Computed values

At the hybrid DFT (HSE06) level, V2Ti4Bi3K3O18 (space group P2) shows a theoretical smallest valence-to-conduction band separation at the same k-point of 3.41 eV. According to HSE06 + SOC, hole transport in Ba4SeS3 (space group Cmmm) has a maximum S²σ/τ at room temperature for abs(S) ≥ 100 μV/K of 16 ×10¹⁰ W/(m K² s). According to hybrid DFT (HSE06), VMg3Cu8GdSi3Te4Se12 (space group Pm) has a theoretical smallest valence-to-conduction band separation at the same k-point of 1.11 eV. According to DFT (r2SCAN), RbGa3 (space group I-4m2) has an in-plane electron effective mass m*_ab of 0.57 m₀ and an electron effective mass along the c axis of 1.1 m₀. According to DFT (r2SCAN), GaNi6Ti (space group P4/mmm) has a saturation magnetization of 0.075 T and a spin polarisation P(E_F) of -70 %. At the r2SCAN+rVV10 level, CaSr2GeN (space group P4/mmm) shows a Ca NQCC (absolute value) of 11.7 MHz, a frequency of the uppermost Ca NQR line of 2.50 MHz, a germanium electric field gradient (V_zz) of 8.11 ×10²¹ V/m², an EFG asymmetry parameter η at the Ge site of 0.00, a Ge NQCC (absolute value) of 38.4 MHz and a frequency of the uppermost Ge NQR line of 6.40 MHz. At the DFT (r2SCAN) level, FeWSi (space group F-43m) shows a bulk modulus K of 251 GPa. According to r2SCAN and HSE06, Ba3Y2Cu2PtO10 (space group C2/m) has an optical dielectric constant of 4.33, an ε_ionic of 10.5, a refractive index (RI) of 2.08, an optical birefringence of 0.154, a normal-incidence reflectance below the band gap of 0.123 and an α_e of 32.5 Å³ per formula unit. At the DFT (r2SCAN) level, rhombohedral perovskite CuLaO3 (T/K = 600) shows a phonon thermal conductivity of 1.9 W/(m·K), a k_L (no isotope scattering) of 1.9 W/(m·K), a lattice thermal conductivity κ_L for 100 nm grains of 1.8 W/(m·K), a thermal diffusivity α (lattice only) of 0.56 mm²/s, an isochoric heat capacity Cv of 3.42 MJ/(m³ K) and a heat-capacity-weighted mean anharmonic linewidth relative to frequency (%) of 7.5. According to GFN1-xTB (tight binding), spinel trisilicon tetranitride (strained +1.8% in shear between [001] and [110]) has an elastic strain energy of 1.877 meV/atom and a shear stress of 3.703 GPa. According to r2SCAN+rVV10, Hg3As2Br2 (space group P-1) has a mean Bader effective charge Q_B of Hg of 0.30 e, a mean Bader effective charge Q_B of As of 0.02 e and a mean Bader effective charge Q_B of Br of -0.47 e. At the hybrid DFT (HSE06) level, L12 Fe3Ge ((001) plane strained biaxially by +1.6%) shows a theoretical energy band gap of 0.00 eV. According to r2SCAN+rVV10, Bi2MgBaRb2 (space group Pmc2_1) has a Bader volume averaged over Rb sites of 31.7 Å³, a Bader volume averaged over Ba sites of 31.1 Å³, a Bader volume averaged over Mg sites of 11.1 Å³ and a Bader volume averaged over Bi sites of 64.4 Å³. At the hybrid DFT (HSE06) level, Nb3ZrO6 (space group R-3) shows a V/N of 13.9 Å³/atom. According to revTPSS, Hg6BeMgS8 (space group F-43m) has an average electron effective mass of 0.08 m₀. According to hybrid DFT (HSE06), LuYO4 (space group Cm) has a theoretical smallest valence-to-conduction band separation at the same k-point of 5.93 eV. According to DFT (r2SCAN), CrGdOS2 (space group C2/m) has a Bader volume averaged over Gd sites of 15.0 Å³, a Bader volume averaged over Cr sites of 9.3 Å³, a Bader volume averaged over O sites of 11.8 Å³ and a Bader volume averaged over S sites of 22.4 Å³. At the r2SCAN+rVV10 with HSE06 band edges level, Cmcm TaB(010) on P-4m2 HgCdTe2(001) [zincblende (100)] (remark: this method failed a lab check: a barrier's change between two metals on one substrate) shows a Schottky barrier height for electrons of -0.44 eV and a Schottky barrier height for holes of 0.87 eV. According to r2SCAN+U, Mn3KCs2F12 (space group C2/c) has an electron effective mass at 3° from the a axis of 9.9 m₀ and an electron mass parallel to the b-axis of 16 m₀. At the DFT (r2SCAN) level, neodymium oxysulphide (space group P-3m1) shows a wavenumber of the most intense infrared band of 350 cm-1, an absolute infrared intensity of the most intense band of 1905 km/mol, a ΣI_IR of 3875 km/mol and a maximum polar-mode LO frequency ω_LO of 533 cm-1. At the hybrid DFT (HSE06) level, CuPN2 (space group I-42d) shows a theoretical energy band gap of 3.29 eV. According to PBEsol+D3, neutral P on the Cd site in CdLi4P2 (space group R-3m) (28-atom cell, chemical potentials of the pure elements) has a formation energy of 0.13 eV. At the DFT (r2SCAN) level, Ce2Te7O17Cl2 (space group P2/c) shows a first-neighbor distance r(Te–O) of 1.86 Å, a first-neighbor distance r(Ce–O) of 2.15 Å and a first-neighbor distance r(Te–Cl) of 3.24 Å. At the PBEsol+DMFT level, W5Mo3 (space group Im-3m) (on the lattice of Ta5Mo3) shows a maximum long-time d-shell magnetic moment in the paramagnetic phase of 0.052 μ_B, a highest instantaneous on-site magnetic moment of the d electrons of 1.726 μ_B and a mass enhancement factor of 1.049. At the DFT (r2SCAN) level, SnNb2Ta (space group P4_2/mmc) shows a bulk modulus K of 178 GPa. At the vdW-DF2 level, PbSn2Ba6Ge3 (space group C2) shows a DOS near E_F (about ±0.4 eV) of 0.476 states/eV per atom. At the DFT (r2SCAN) level, CoCu2Ba2O2S2 (space group I4/mmm) shows a Bader volume averaged over Ba sites of 23.1 Å³, a Bader volume averaged over Cu sites of 12.8 Å³, a Bader volume averaged over Co sites of 11.8 Å³, a Bader volume averaged over O sites of 12.7 Å³ and a Bader volume averaged over S sites of 23.2 Å³. At the DFT (r2SCAN) level, SnMgGe2O6 (space group C2/c) shows a germanium electric field gradient (V_zz) of -8.26 ×10²¹ V/m², an EFG asymmetry parameter η at the Ge site of 0.86, a Ge NQCC (absolute value) of 39.2 MHz and a frequency of the uppermost Ge NQR line of 6.12 MHz. At the DFT (r2SCAN) level, SnMn3 (space group Fm-3m) shows an interband imaginary permittivity ε″ at 0.5 eV of 29, an interband imaginary permittivity ε″ at 0.75 eV of 30, an interband imaginary permittivity ε″ at 1 eV of 25, an interband imaginary permittivity ε″ at 1.25 eV of 21, an interband imaginary permittivity ε″ at 1.5 eV of 29 and an interband imaginary permittivity ε″ at 2 eV of 13. At the DFT (r2SCAN) level, Ag5LiCl6 (space group C2/m) shows a m*_DOS (electrons) of 0.32 m₀, a conduction band effective density of states N_c at room temperature of 4.5e+18 cm^-3, an energy difference between the first and second conduction bands of 2.72 eV, an effective mass of a hole (m*_h) of 1.5 m₀, a hole DOS effective mass of 4.2 m₀ and an effective DOS N_v (T = 300 K) of 2.2e+20 cm^-3. According to hybrid DFT (HSE06), VTaP2O10 (space group P4mm) (at a pressure of 2 GPa) has a (V − V_0)/V_0 of -2.778 %. According to HSE06 + SOC, hole transport in K2MgN4H8 (space group P2_1/c) (remark: The holes are so heavy that they may hop rather than move in bands, which the calculation assumes) has a S (300 K, doping 1e+18 cm⁻³) of 770 μV K⁻¹, a S (300 K, doping 1e+19 cm⁻³) of 571 μV K⁻¹, a S (300 K, doping 1e+20 cm⁻³) of 373 μV K⁻¹ and a S (300 K, doping 1e+21 cm⁻³) of 173 μV K⁻¹.